Simulation summary

[r2SCAN] CsSrCO3F in P-6m2, +0.75% biaxial strain in the (11-20) plane (remark: without LO-TO splitting): highest optical phonon frequency at Γ = 1448 cm⁻¹
[PET-OMAD-S (machine-learned potential)] Ta5In2C3 in No. 166 (remark: without LO-TO splitting): highest optical phonon frequency at Γ = 693 cm⁻¹
[PBEsol] ZnPb3S4 in No. 12 (remark: without LO-TO splitting): highest optical phonon frequency at Γ = 269 cm⁻¹
[PBEsol] NbV2Al3 in No. 12 (remark: without LO-TO splitting): highest optical phonon frequency at Γ = 375 cm⁻¹
[HSE06] SrNiZnAl2 in No. 107 (remark: without LO-TO splitting): highest optical phonon frequency at Γ = 285 cm⁻¹
[HSEsol] CsCuZnTiSe4 in Ama2 (remark: without LO-TO splitting): highest optical phonon frequency at Γ = 389 cm⁻¹
[MACE-MPA-0 (machine-learned potential)] K4Ta3NbO12 in No. 229 (remark: without LO-TO splitting): highest optical phonon frequency at Γ = 842 cm⁻¹
[PBEsol] MgPb2SSe2 in No. 164 (remark: without LO-TO splitting): highest optical phonon frequency at Γ = 254 cm⁻¹
[r2SCAN] Nb4W3Mo2 in No. 164 (remark: without LO-TO splitting): highest optical phonon frequency at Γ = 248 cm⁻¹
[PET-OMAD-S (machine-learned potential)] WC-type ruthenium monoboride (remark: without LO-TO splitting): highest optical phonon frequency at Γ = 574 cm⁻¹
[PET-OMat-S (machine-learned potential)] Zr2WIn in P4/mmm (remark: without LO-TO splitting): highest optical phonon frequency at Γ = 214 cm⁻¹
[EAM (force field)] Ti2Pt3 in No. 12 (remark: without LO-TO splitting): highest optical phonon frequency at Γ = 284 cm⁻¹